According to r2SCAN+rVV10, BiLa3K4S8 [R-3m, rhombohedral] has an energy above hull of 0.0 meV/atom, a cohesive energy of 4.61 eV/atom, a density of 3.82 g/cm³ and a formation energy with spin-orbit coupling of -1.869 eV/atom.

According to r2SCAN+rVV10, C7H8O2S [P21/c, monoclinic] has an energy above hull of 194 meV/atom, a cohesive energy of 4.76 eV/atom and a density of 1.51 g/cm³.

At the r2SCAN+rVV10 level, C14H18O6 [P-1, triclinic] shows an energy above hull of 161 meV/atom, a cohesive energy of 4.79 eV/atom and a density of 1.50 g/cm³.

According to r2SCAN, BeLiKO2 [C2/c, monoclinic] has an energy above hull of 25 meV/atom, a cohesive energy of 4.57 eV/atom and a density of 2.85 g/cm³.

At the r2SCAN level, WCd2MgO6 [P21/c, monoclinic] shows an energy above hull of 13 meV/atom, a cohesive energy of 4.97 eV/atom, a density of 7.71 g/cm³ and a formation energy with spin-orbit coupling of -2.075 eV/atom.

At the r2SCAN+rVV10 level, CdHgMg2Se4 [I-42m, tetragonal] shows an energy above hull of 26 meV/atom, a cohesive energy of 3.02 eV/atom, a density of 5.15 g/cm³ and a formation energy with spin-orbit coupling of -0.957 eV/atom.

At the r2SCAN+rVV10 level, Tl2SnCl6 [Fm-3m] shows an energy above hull of 0.0 meV/atom, a cohesive energy of 3.09 eV/atom, a density of 5.11 g/cm³ and a formation energy with spin-orbit coupling of -1.264 eV/atom.

According to r2SCAN+U, SnWF5 [C2/c] has an energy above hull of 25 meV/atom and a density of 6.23 g/cm³.

At the r2SCAN+U level, SrNpF6 [Fm-3m] shows an energy above hull of 93 meV/atom and a density of 3.77 g/cm³.

According to r2SCAN, Cs2NpF6 [P-3m1] has an energy above hull of 0.0 meV/atom, a cohesive energy of 4.84 eV/atom, a density of 5.46 g/cm³ and a formation energy with spin-orbit coupling of -3.622 eV/atom.

According to r2SCAN+rVV10, Ac2ONBr [I-4m2, tetragonal] has an energy above hull of 15 meV/atom, a cohesive energy of 5.90 eV/atom, a density of 7.64 g/cm³ and a formation energy with spin-orbit coupling of -2.532 eV/atom.

At the r2SCAN level, Co5KS8 [C2/m, monoclinic] shows an energy above hull of 13 meV/atom, a cohesive energy of 4.04 eV/atom and a density of 4.34 g/cm³.

According to r2SCAN+rVV10, LiLaIn2Br6 [P21/c] has an energy above hull of 55 meV/atom, a cohesive energy of 3.51 eV/atom and a density of 4.47 g/cm³.

According to r2SCAN+U, U2SrNa2O7 [I4/mmm, tetragonal] has an energy above hull of 31 meV/atom and a density of 6.36 g/cm³.

According to r2SCAN, SrTi2O5 [Cmcm] has an energy above hull of 65 meV/atom, a cohesive energy of 6.51 eV/atom and a density of 4.48 g/cm³.

At the r2SCAN+U level, CrFeTeO6 [P42nm, tetragonal] shows an energy above hull of 2 meV/atom, a density of 5.76 g/cm³ and a formation energy with spin-orbit coupling of -1.696 eV/atom.

According to r2SCAN, AgNaCl2 [R-3m, rhombohedral] has an energy above hull of 8 meV/atom, a cohesive energy of 3.00 eV/atom and a density of 3.86 g/cm³.

At the r2SCAN+rVV10 level, HgCs3Cl5 [Pnma, orthorhombic] shows an energy above hull of 8 meV/atom, a cohesive energy of 2.94 eV/atom, a density of 4.12 g/cm³ and a formation energy with spin-orbit coupling of -1.870 eV/atom.

At the r2SCAN level, fluorite plutonia shows an energy above hull of 0.0 meV/atom, a cohesive energy of 6.55 eV/atom, a density of 11.62 g/cm³ and a formation energy with spin-orbit coupling of -3.598 eV/atom. In experiments on PuO2 (Fm-3m), the cohesive energy is 6.59 eV per atom (cubic, atomization enthalpy at 298 K, thermochemical cycle), the density is 11.46 g/cm³ (theoretical density) and the formation enthalpy is -1056.2 kJ/mol (298 K).

At the r2SCAN level, SmYNCl3 [C2/m] (remark: 4f levels left out) shows an energy above hull of 6 meV/atom and a density of 4.19 g/cm³.

At the r2SCAN level, RbGeON [Pca21, orthorhombic] shows an energy above hull of 0.0 meV/atom, a cohesive energy of 4.19 eV/atom and a density of 4.82 g/cm³.

According to r2SCAN, La2LiAsO6 [C2/m, monoclinic] has an energy above hull of 2 meV/atom, a cohesive energy of 5.78 eV/atom and a density of 6.63 g/cm³.

According to r2SCAN+U, cubic Ni3B7O13Cl boracite has an energy above hull of 13 meV/atom and a density of 3.82 g/cm³.

At the r2SCAN+rVV10 level, C20H24N4O6 [P-1, triclinic] shows an energy above hull of 172 meV/atom, a cohesive energy of 4.86 eV/atom and a density of 1.44 g/cm³.